[r2SCAN meta-GGA] PtCaTeO6 [P312, no. 149], T = 300 K: median group velocity of heat-carrying phonons along the direction of lowest thermal conductivity = 1.6 km s⁻¹, median τph (heat carriers, lowest-κ direction) = 20 ps
[r2SCAN+U] MnNa5O4 [Pmn21, no. 31]: magnetic moment per atom = 0.0 μB/atom
[r2SCAN meta-GGA] AlGa2Cu6 [C2/m, no. 12]: 3d-projected electron count per Cu site in the occupied bands = 9.7, DOS-weighted average of E − EF over occupied Cu 3d states = -3.61 eV, 4s-projected electron count per Ga site in the occupied bands = 1.2, DOS-weighted average of E − EF over occupied Ga 4s states = -7.44 eV, 4p-projected electron count per Ga site in the occupied bands = 2.8, DOS-weighted average of E − EF over occupied Ga 4p states = -4.26 eV
[r2SCAN meta-GGA] PtRh2MgB [P4/mmm, no. 123]: ε1 at 633 nm = -0.72, imaginary permittivity ε″ at 633 nm = 30
[r2SCAN + SOC] BeGeSb2 [I-42d] (remark: The undoped crystal's own electrons and holes change the coefficient by 10 μV/K or more up to 10¹⁹ per cm³ at 300 K, up to 10¹⁹ at 600 K and up to 10²⁰ at 900 K, and the second set's often at heavier doping and lower temperature too. Those values hang on the gap, and on giving electrons and holes the same relaxation time. r2SCAN usually makes a gap too narrow. HSE06 gives these bands a gap of 0.36 eV): intrinsic Seebeck coefficient along the a axis at room temperature = -4 μV/K, intrinsic Seebeck coefficient along the a axis at 600 K = 1 μV/K, intrinsic Seebeck coefficient along the a axis at 900 K = 1 μV/K, undoped thermopower at room temperature with ∇T along c = 95 μV/K, undoped thermopower at 600 K with ∇T along c = 92 μV/K, undoped thermopower at 900 K with ∇T along c = 86 μV/K
[r2SCAN+rVV10] HfNi2Se3 [P21/m, no. 11]: mean atomic volume = 20 Å³/atom
[r2SCAN with HSE06 band edges] MgTi2O10P2 [P21/c, no. 14], V_Mg center: ZPL energy for electron capture by the -1 charge state = 3.19 eV, Franck-Condon shift dFC for capture of an electron by a center of charge -1 = 1.58 eV, average phonon energy for electron capture in charge state -1 = 66 meV, lower limit on the Huang–Rhys factor for electron capture by a center of charge -1 = 24.1, configuration-coordinate crossing-point barrier for electron capture by the -1 charge state = 0.41 eV, peak emission energy Eem for electron capture at charge -1 (if radiative) = 1.61 eV
[TM] PtCu2 [Fm-3m]: calculated bandgap energy = 0.0 eV
[r2SCAN+rVV10] Cd3(CO3)(SeO3)(OH)2 [Pnma, no. 62]: 4p-projected electron count per Se site in the occupied bands = 2.1, normalized first moment of the occupied Se 4p projected density of states about the VBM = -4.74 eV, 2p-projected electron count per O site in the occupied bands = 5.0, normalized first moment of the occupied O 2p projected density of states about the VBM = -2.95 eV
[PET-OMat-S (machine-learned potential)] AlTi3B [Pm-3m, no. 221]: lowest optical phonon frequency at Γ (imaginary shown as negative) = 196.6 cm^-1
[r2SCAN meta-GGA] Y8AsP3S4 [R-3m, no. 166]: L* = 43, a* coordinate in CIELAB color space = -11, b* coordinate in CIELAB colour space = -21, colour coordinate C* (CIELAB) = 23
[r2SCAN+rVV10 with HSE06 band edges] Rb2GeS3 [C2/m, no. 12], Al_Ge center: unpaired electron number in the q = +1 state = 0.00, unpaired electron number in the q = 0 state = 1, unpaired electron number in the q = -1 state = 0.00